{"compound": "Co8WTiTa2", "space_group": "P-4m2, #115", "system": "at a pressure of 2 GPa", "method": "PBEsol+DMFT", "γ_el [mJ/(mol K²)]": 78.19}
{"compound": "Th5GeSb4", "space_group": "I4/m, #87", "method": "r2SCAN+rVV10", "E_hull [meV atom⁻¹]": 9, "crystal binding energy relative to isolated atoms [eV/atom]": 5.76, "D(E_F) [per eV per atom]": 0.65, "bare Sommerfeld coefficient [mJ/(mol K²)]": 15.4, "ρ [g/cm^3]": 9.14, "heat of formation with spin-orbit effects included [eV/atom]": -1.068}
{"compound": "HfRh2Cu", "space_group": "Fm-3m", "method": "r²SCAN", "E_hull [meV atom⁻¹]": 57, "crystal binding energy relative to isolated atoms [eV/atom]": 5.92, "D(E_F) [per eV per atom]": 0.70, "bare Sommerfeld coefficient [mJ/(mol K²)]": 6.60, "ρ [g/cm^3]": 12.55, "heat of formation with spin-orbit effects included [eV/atom]": -0.637}
{"compound": "LaNi2GaAs", "space_group": "P4/nmm", "method": "r²SCAN", "E_hull [meV atom⁻¹]": 119, "crystal binding energy relative to isolated atoms [eV/atom]": 4.61, "D(E_F) [per eV per atom]": 0.56, "bare Sommerfeld coefficient [mJ/(mol K²)]": 6.60, "ρ [g/cm^3]": 7.84}
{"compound": "IrTiZr", "space_group": "Imma, #74", "method": "PBEsol+DMFT", "γ_el [mJ/(mol K²)]": 6.120}
{"compound": "AlIn4Ti5", "space_group": "P4/mmm, #123", "method": "PBEsol+DMFT at 600 K with a fixed double counting", "magnetic-ion contribution to the states at the poorer edge of the DMFT gap (0 if there is no gap or a wide band sets it) [%]": 0.00, "electronic heat capacity coefficient by DMFT [mJ/(mol K²)]": 35.4}
{"compound": "AuBe4Cu9Si4B2S20", "space_group": "I-4, #82", "system": "element: Au", "method": "r2SCAN, harmonic", "r2SCAN first phonon gap ω_top/ω_bottom (no gap = 1)": 1.09, "r2SCAN-calculated energy of zero-point motion [meV atom⁻¹]": 53.9, "vib. entropy (298 K, r2SCAN) [J/(mol K)]": 972, "centroid of the Au-projected phonon DOS calculated with r2SCAN [cm^-1]": 49, "⟨F⟩_Au (r²SCAN) [N/m]": 57, "square root of the one-axis MSD of gold atoms at 0 K calculated with the r²SCAN functional [Å]": 0.0481}
{"compound": "Mn13Zn10CuTe24", "space_group": "C222, #21", "method": "a learned potential, quasi-harmonic to first order, at constant pressure, without any electrons' part, on a structure that the potential relaxed and DFT didn't", "heat capacity at constant pressure at 300 K by a learned potential [J/(mol K)]": 1157}
{"compound": "northupite (Na3MgC2O6Cl)", "method": "r²SCAN", "C_v(50 K) [J/(mol K)]": 42, "C_v(100 K) [J/(mol K)]": 118, "C_v(200 K) [J/(mol K)]": 191, "C_v(298 K) [J/(mol K)]": 226, "C_v(600 K) [J/(mol K)]": 280, "C_v(1000 K) [J/(mol K)]": 304}
{"compound": "CrMgSrF7", "space_group": "P21/c, #14", "method": "harmonic phonons (r2SCAN+U, with PBEsol+U's Born charges)", "high-to-low edge ratio of the lowest vibrational band gap in r2SCAN with a Hubbard U correction (1 if no gap exists)": 1.02, "phonon zero-point energy E_ZP from r2SCAN with a Hubbard U correction [meV atom⁻¹]": 55.6, "vibrational contribution to the entropy at T = 298 K from r2SCAN with a Hubbard U correction [J/(mol K)]": 226, "harmonic isochoric heat capacity at 298 K from r2SCAN with a Hubbard U correction [J/(mol K)]": 205}
{"compound": "BeTe", "space_group": "P42/mnm", "method": "DFT-LDA", "wavenumber of the lowest-lying optical phonon at the Brillouin zone centre (negative if imaginary) [cm^-1]": 19.05, "directionally averaged linear coefficient of thermal expansion (CTE) at 300 K [ppm/K]": 5.988, "Grüneisen coefficient at a temperature of 300 K": 0.692, "heat capacity at 300 K under constant pressure [J/(mol K)]": 41.22, "entropy S at T = 298.15 K [J/(mol K)]": 54.00, "experimental value": "BeTe (zinc blende, F-43m): linear thermal expansion coefficient 7.66 10⁻⁶/K (300 K)"}
{"compound": "Sn2Ir2La", "space_group": "P4/nmm, #129", "method": "r²SCAN", "E_hull [meV atom⁻¹]": 0.0, "crystal binding energy relative to isolated atoms [eV/atom]": 5.62, "D(E_F) [per eV per atom]": 0.53, "bare Sommerfeld coefficient [mJ/(mol K²)]": 6.20, "ρ [g/cm^3]": 11.53, "heat of formation with spin-orbit effects included [eV/atom]": -0.666}
{"compound": "Cu5Na8O10", "space_group": "Cm, #8", "method": "r²SCAN", "C_v(50 K) [J/(mol K)]": 83, "C_v(100 K) [J/(mol K)]": 223, "C_v(200 K) [J/(mol K)]": 396, "C_v(298 K) [J/(mol K)]": 474, "C_v(600 K) [J/(mol K)]": 545, "C_v(1000 K) [J/(mol K)]": 564}
{"compound": "Ni13In9 alloyed with Al at 4 of 9 In positions", "method": "r²SCAN", "relative volume change upon formation from the pure elements [%]": -11.9, "formation energy (E_form) [eV/atom]": -0.302, "energy above competing phases [eV/atom]": 0.080}
{"compound": "chalcopyrite BeSiAs2", "method": "GGA-PBEsol", "directionally averaged linear coefficient of thermal expansion (CTE) at 300 K [ppm/K]": 4.683, "Grüneisen coefficient at a temperature of 300 K": 0.641, "heat capacity at 300 K under constant pressure [J/(mol K)]": 81.84, "entropy S at T = 298.15 K [J/(mol K)]": 92.96}
{"compound": "Ti2RhN", "space_group": "R-3m", "method": "r²SCAN", "E_hull [meV atom⁻¹]": 104, "crystal binding energy relative to isolated atoms [eV/atom]": 6.19, "D(E_F) [per eV per atom]": 0.86, "bare Sommerfeld coefficient [mJ/(mol K²)]": 8.08, "ρ [g/cm^3]": 7.18}
{"compound": "A15 Ta3Ge", "space_group": "Pm-3n", "method": "r²SCAN", "E_hull [meV atom⁻¹]": 134, "crystal binding energy relative to isolated atoms [eV/atom]": 7.13, "D(E_F) [per eV per atom]": 1.21, "bare Sommerfeld coefficient [mJ/(mol K²)]": 11.36, "ρ [g/cm^3]": 14.99, "heat of formation with spin-orbit effects included [eV/atom]": -0.201, "experimental value": "Ta3Ge (Fe3P type, I-4): density 14.83 g/cm³ (X-ray density, X-ray powder diffraction)"}
{"compound": "BaIrIn6", "space_group": "P4/mmm", "method": "r²SCAN", "E_hull [meV atom⁻¹]": 29, "crystal binding energy relative to isolated atoms [eV/atom]": 3.35, "D(E_F) [per eV per atom]": 0.35, "bare Sommerfeld coefficient [mJ/(mol K²)]": 6.48, "ρ [g/cm^3]": 8.06, "heat of formation with spin-orbit effects included [eV/atom]": -0.410}
{"compound": "Ir3PaRb2O12", "space_group": "R-3m, #166", "method": "r²SCAN", "E_hull [meV atom⁻¹]": 37, "crystal binding energy relative to isolated atoms [eV/atom]": 5.08, "D(E_F) [per eV per atom]": 0.21, "bare Sommerfeld coefficient [mJ/(mol K²)]": 8.8, "ρ [g/cm^3]": 6.93, "heat of formation with spin-orbit effects included [eV/atom]": -1.594}
{"compound": "ordered Hg0.25Zn0.75S", "space_group": "Pmn21, #31", "method": "r²SCAN", "lattice vibrational entropy at 50 K [J/(mol K)]": 9.6, "lattice vibrational entropy at 100 K [J/(mol K)]": 23.8, "lattice vibrational entropy at 200 K [J/(mol K)]": 48.0, "lattice vibrational entropy at 298 K [J/(mol K)]": 65.4, "lattice vibrational entropy at 600 K [J/(mol K)]": 98.6, "lattice vibrational entropy at 1000 K [J/(mol K)]": 123.8}
{"compound": "In3AgMg4", "space_group": "P4/mmm, #123", "method": "r²SCAN", "E_hull [meV atom⁻¹]": 12, "crystal binding energy relative to isolated atoms [eV/atom]": 2.26, "D(E_F) [per eV per atom]": 0.37, "bare Sommerfeld coefficient [mJ/(mol K²)]": 6.96, "ρ [g/cm^3]": 5.28}
{"compound": "V3WC2N2", "space_group": "P-6m2, #187", "method": "PBEsol+DMFT", "γ_el [mJ/(mol K²)]": 19.048}
{"compound": "CuFeTa2", "space_group": "P4/mmm, #123", "method": "PBEsol+DMFT", "γ_el [mJ/(mol K²)]": 19.836}
{"compound": "Be2AgBaCl8", "space_group": "R-3, #148", "method": "r²SCAN", "E_hull [meV atom⁻¹]": 53, "crystal binding energy relative to isolated atoms [eV/atom]": 3.56, "D(E_F) [per eV per atom]": 0.44, "bare Sommerfeld coefficient [mJ/(mol K²)]": 12.6, "ρ [g/cm^3]": 3.35}
{"compound": "ScZnBa2Se5", "space_group": "Cmc21, #36", "method": "r2SCAN+rVV10", "E_hull [meV atom⁻¹]": 84, "crystal binding energy relative to isolated atoms [eV/atom]": 4.40, "D(E_F) [per eV per atom]": 0.52, "bare Sommerfeld coefficient [mJ/(mol K²)]": 11.07, "ρ [g/cm^3]": 5.23}
{"compound": "K2PtC4N4", "space_group": "Pccn, #56", "method": "r²SCAN", "lattice vibrational entropy at 50 K [J/(mol K)]": 47, "lattice vibrational entropy at 100 K [J/(mol K)]": 113, "lattice vibrational entropy at 200 K [J/(mol K)]": 217, "lattice vibrational entropy at 298 K [J/(mol K)]": 294, "lattice vibrational entropy at 600 K [J/(mol K)]": 450, "lattice vibrational entropy at 1000 K [J/(mol K)]": 574}
{"compound": "La2Ag2Au", "space_group": "Amm2", "method": "r²SCAN", "E_hull [meV atom⁻¹]": 65, "crystal binding energy relative to isolated atoms [eV/atom]": 3.88, "D(E_F) [per eV per atom]": 0.68, "bare Sommerfeld coefficient [mJ/(mol K²)]": 8.00, "ρ [g/cm^3]": 8.84, "heat of formation with spin-orbit effects included [eV/atom]": -0.484}
{"compound": "HT-PtTiGe", "space_group": "Pnma, #62", "method": "PET-OMAD-S (machine-learned potential)", "wavenumber of the lowest-lying optical phonon at the Brillouin zone centre (negative if imaginary) [cm^-1]": 62.96, "directionally averaged linear coefficient of thermal expansion (CTE) at 300 K [ppm/K]": 9.935, "Grüneisen coefficient at a temperature of 300 K": 2.042, "heat capacity at 300 K under constant pressure [J/(mol K)]": 71.34, "entropy S at T = 298.15 K [J/(mol K)]": 98.37}
{"compound": "amorphous Zr78Si22", "method": "r²SCAN", "remark": "a learned potential made the glass", "vibrational entropy (300 K) [k_B per atom]": 4.11, "E_ZPE [meV atom⁻¹]": 31.6}
{"compound": "Co3Nb", "space_group": "Pmmn, #59", "system": "(001) facet, slab thickness = 9.0 Å", "method": "PBEsol+DMFT", "γ_el [mJ/(mol K²)]": 32.704}
{"compound": "AlV2O4", "space_group": "I41/amd", "method": "r²SCAN", "E_hull [meV atom⁻¹]": 0.0, "crystal binding energy relative to isolated atoms [eV/atom]": 6.30, "D(E_F) [per eV per atom]": 0.16, "bare Sommerfeld coefficient [mJ/(mol K²)]": 2.66, "ρ [g/cm^3]": 4.57}
{"compound": "AlNiTi2", "space_group": "P4/mmm, #123", "method": "r²SCAN", "E_hull [meV atom⁻¹]": 86, "crystal binding energy relative to isolated atoms [eV/atom]": 4.78, "D(E_F) [per eV per atom]": 0.61, "bare Sommerfeld coefficient [mJ/(mol K²)]": 5.76, "ρ [g/cm^3]": 5.11}